Simulation summary

HSE06 predicts that rhombohedral Mo3S3Br (space group R-3) has a computed band gap of 0.00 eV. As measured, Mo3S3Br (R-3) has a band gap of 0 eV (PbMo6S8 type, a metal, no gap).
WC gives tetragonal Cu2GaScS4 (space group I-4) a computed band gap of 1.34 eV.